Computed values

We ran DFT (r2SCAN) on nickel zinc antimonide (Ni9Zn2Sb) (P4/mmm) and found that its bulk modulus is 190 GPa.
When scheelite-type CaMoO4 (I41/a) is calculated with DFT (PBEsol), the bulk modulus is 82 GPa. In experiments on it, the bulk modulus is 83 GPa.
When CsF3OV (Pbam) is calculated with DFT (r2SCAN), the bulk modulus is 34 GPa.
We ran DFT (r2SCAN) on Hf3Mn2Ga6 (Pmmn) and found that its bulk modulus is 111 GPa.